DFT results

* tetragonal lanthanum orthovanadate in I4_1/amd: vdW-DF-cx unit cell volume (Z = 4) 365.0 Å³